First-principles data

crystal	functional	remark	calculated dielectric film band gap (E_g) [eV]
GaN covered by amorphous Si₀.₆Ba₀.₄O₁.₆	dielectric-dependent PBE0	a learned potential made the glass	7.304
GaN covered by amorphous Ga₀.₇Hf₀.₃O₁.₆₅	dielectric-dependent PBE0	a learned potential made the glass	5.284
amorphous Si0.9Hf0.1O2 on GaP	dielectric-dependent PBE0	a learned potential made the glass; this method failed its lab check	9.132
amorphous Sn0.8Al0.2O1.9 on Si3Ge	dielectric-dependent PBE0	a learned potential made the glass; this method failed its lab check	3.453
amorphous Zr0.8Be0.2O1.8 on GaN	dielectric-dependent PBE0	a learned potential made the glass	5.638
Ge₇Sn covered by amorphous Nb₀.₇Si₀.₃O₂.₃₅	dielectric-dependent PBE0	a learned potential made the glass; this method failed its lab check	5.714
InGaAs₂ covered by amorphous Nb₀.₇Zr₀.₃O₂.₃₅	dielectric-dependent PBE0	a learned potential made the glass; this method failed its lab check	5.316
amorphous Lu2Si2O7 on GaN	dielectric-dependent PBE0	a learned potential made the glass	7.419
4H-SiC covered by amorphous Y₀.₇Ti₀.₃O₁.₆₅	dielectric-dependent PBE0	a learned potential made the glass	5.525